First-principles data

With r²SCAN+rVV10, we obtain for Ba3Bi2Se6 (space group C2/m) a cell volume V of 1445 Å³ and a number of formula units Z of 4. With DFT-r2SCAN, we obtain for lithium carbide (space group Immm, #71) a unit-cell volume (8 atoms) of 93.28 Å³. Calculations on ordered In$_{0.5}$Al$_{0.5}$As (space group P3m1, #156) with DFT-r2SCAN yield a cell volume V (4 atoms) of 102.2 Å³ and a volume per atom of 25.54 Å³. Calculations on Cu$_2$GaInPt$_4$ (space group I4/mmm, #139) with DFT-r2SCAN yield a volume of the conventional unit cell of 236.3 Å³ and a number of formula units Z of 2. With DFT-HSE06, we obtain for TiNb2 (space group I4/mmm) a cell volume V of 105.5 Å³ and a number of formula units Z of 2. With DFT (LDA), we obtain for Ga3AlP2Sb2 (space group P3m1) a unit cell volume (8 atoms) of 189.2 Å³. With r²SCAN+D3(BJ)-ATM, we obtain for As$_2$O$_3$Zr$_3$ (space group Cmcm, #63) a volume of the unit cell of 586.7 Å³ and a number of formula units Z of 4. With DFT-r2SCAN, we obtain for OTi$_3$ (space group P$\bar{3}$1c, #163) a unit cell volume of 217.0 Å³ and a number of atoms in the cell of 16. With PBEsol+D3, we obtain for MgCd5S6 (space group C222) a conventional cell volume of 574.8 Å³, a number of atoms in the cell of 24 and a volume per atom of 23.95 Å³. Calculations on rock-salt hafnium monoboride with DFT-r2SCAN yield a conventional cell volume of 112.5 Å³ and a number of formula units Z of 4. Calculations on O$_{11}$P$_4$Ru (space group P$\bar{1}$, #2) with r²SCAN+rVV10 yield a cell volume V (16 atoms) of 198.9 Å³ and a volume per atom of 12.43 Å³. Calculations on O$_6$PbTaTlZr (space group Pmn2$_1$, #31) with DFT-r2SCAN yield a unit cell volume (20 atoms) of 278.4 Å³ and a volume per atom of 13.92 Å³. With DFT-PBEsol, we obtain for Mo$_3$Ta$_5$ (space group C2/m, #12) a unit cell volume of 266.6 Å³, a number of atoms in the cell of 16 and a volume per atom of 16.66 Å³. With PET-MAD-S 1.6 (machine-learned potential), we obtain for Mg2Br3I (space group P-6m2) a volume of the conventional unit cell of 197.9 Å³ and a number of atoms in the cell of 6. Calculations on MoNi$_{12}$Zn$_3$ (space group P4/mmm, #123) with DFT-r2SCAN yield a unit cell volume of 178.2 Å³ and a number of atoms in the cell of 16. With DFT-r2SCAN, we obtain for GeLi$_2$Pd$_2$ (space group R$\bar{3}$m, #166) a cell volume (hexagonal axes, 15 atoms) of 207.4 Å³. With DFT-PBEsol, we obtain for N$_4$TiW$_2$Zr (space group Amm2, #38) a unit-cell volume of 165.0 Å³ and a number of formula units Z of 2. Calculations on As$_4$CaMgZn$_4$ (space group P$\bar{3}$m1, #164) with DFT-r2SCAN yield a unit cell volume (Z = 1) of 199.2 Å³. With DFT-r2SCAN, we obtain for CdAl4Sb4S (space group R3m) a unit-cell volume (hexagonal axes, Z = 3) of 862.6 Å³. Calculations on ScVO3 (space group Pnma) with r²SCAN+U+rVV10 yield a conventional cell volume of 205.0 Å³ and a number of atoms in the cell of 20. Calculations on ordered Sn$_{0.5}$Ge$_{0.5}$S (space group P2$_1$/m, #11) with rev-vdW-DF2 yield a unit-cell volume of 183.0 Å³ and a number of atoms in the cell of 8. With DFT-r2SCAN, we obtain for Au$_5$Sr (space group F$\bar{4}$3m, #216) a unit cell volume (Z = 4) of 492.4 Å³. Calculations on GST124 (space group R$\bar{3}$m, #166) with DFT (LDA) yield a conventional cell volume (hexagonal axes, 21 atoms) of 608.2 Å³. With MACE-MPA-0 (machine-learned potential), we obtain for MgZn3S3Te (space group Pmn21) a unit cell volume of 369.9 Å³ and a number of formula units Z of 2. Calculations on NiPd$_2$PtV$_8$ (space group C2/m, #12) with vdW-DF2 yield a volume of the unit cell of 349.3 Å³ and a number of formula units Z of 2. Calculations on GeHf$_3$Nb$_3$Si$_2$ (space group P$\bar{6}$2m, #189) with DFT-PBEsol yield a cell volume of 157.4 Å³ and a number of formula units Z of 1. Calculations on Ca$_7$Mn$_8$O$_{48}$Si$_{17}$ (space group P1, #1) with r²SCAN+U yield a unit-cell volume of 930.4 Å³, a number of atoms in the cell of 80 and a volume per atom of 11.63 Å³. With PET-OMat-S (machine-learned potential), we obtain for AlNiRh$_2$ (space group P4/mmm, #123) a unit cell volume of 52.13 Å³ and a number of formula units Z of 1. Calculations on In$_4$S$_3$Se$_5$Zn$_2$ (space group Pm, #6) with MACE-MPA-0+D3(BJ) (machine-learned potential) yield a volume of the conventional unit cell of 351.6 Å³ and a number of formula units Z of 1. Calculations on Hf$_5$N$_5$O$_2$ (space group C2/m, #12) with DFT-r2SCAN yield a cell volume V (Z = 2) of 275.6 Å³ and a volume per atom of 11.49 Å³. Calculations on UO$_2$(OH)$_2$·H$_2$O (space group Cc, #9) with r²SCAN+rVV10 yield a unit cell volume (40 atoms) of 454.0 Å³ and a volume per atom of 11.35 Å³. With r²SCANh, we obtain for Ca$_4$O$_{10}$Sn$_3$ (space group Cmce, #64) a volume of the conventional unit cell of 920.0 Å³ and a number of atoms in the cell of 68.